{"compound": "K2AuP", "space_group": "Cmcm, orthorhombic", "method": "r2SCAN+rVV10", "average K vibrational frequency ωav [cm⁻¹]": 110, "average Au vibrational frequency ωav [cm⁻¹]": 70, "average P vibrational frequency ωav [cm⁻¹]": 232}